* KAu(N3)4 in C2/c: r2SCAN meta-GGA hull distance 572 meV atom⁻¹, cohesive energy per atom 3.91 eV per atom, density 3.12 g/cm3, ΔHf (incl. SOC) 0.491 eV per atom
* cubic Co2CrSi in #225: r2SCAN meta-GGA Im ε_inter at ħω = 0.5 eV 23, Im ε_inter at ħω = 0.75 eV 25, Im ε_inter at ħω = 1 eV 23, Im ε_inter at ħω = 1.25 eV 16, Im ε_inter at ħω = 1.5 eV 11, Im ε_inter at ħω = 2 eV 14
* orthorhombic Cs5AsS4Cl2 in #38: r2SCAN+rVV10 centroid of the occupied S 3p PDOS (E_VBM = 0) -1.17 eV, 3p-projected electron count per Cl site in the occupied bands 5.8, centroid of the occupied Cl 3p PDOS (E_VBM = 0) -2.01 eV
* 3R-Pr2Ni7: r2SCAN meta-GGA non-4f contribution to the total magnetic moment 1.63 μB per formula unit, non-4f contribution to the magnetisation 0.14 T, percentage spin polarisation at EF without 4f moments -44